Simulation summary

crystal, space group, system, method, result
(116)-oriented chalcopyrite magnesium silicon diphosphide surface, I4̄2d, -, r2SCAN, E_surf 1.1 J/m²
RhNi₄CuAl₆, Amm2, "neutral nickel vacancy defect (Vac_Ni) (site 4 of 4), 24-atom simulation cell, with respect to the elemental phases", r2SCAN, formation energy E_f 1.2 eV
Ga₂TaSbO₈, Cmmm, -, r2SCAN, root-mean-square displacement of Ga along one axis at 298 K 0.062 Å; root-mean-square displacement of Ta along one axis at 298 K 0.066 Å; root-mean-square displacement of Sb along one axis at 298 K 0.056 Å; root-mean-square displacement of O along one axis at 298 K 0.071 Å
(112̄3)-oriented Ti₃PtN surface, R3̄c, -, r2SCAN, work function Φ 4.2 eV
dilithium oxalate, P2₁/c, -, HSE06, theoretical energy gap 5.2 eV
tetragonal La₂CoO₄, I4/mmm, -, r2SCAN, rigidity modulus 71 GPa; Young modulus 185 GPa
Cs₂InAlSe₄, C2, -, r²SCAN+rVV10, distance between the nearest aluminum and selenium atoms 2.41 Å; distance between the nearest indium and selenium atoms 2.58 Å; distance between the nearest cesium and selenium atoms 3.70 Å
AlTiN2, P4/mmm, at 300 K, r2SCAN, phonon frequency below which 50% of the heat is carried 164 cm^-1; phonon frequency below which 90% of the heat is carried 314 cm^-1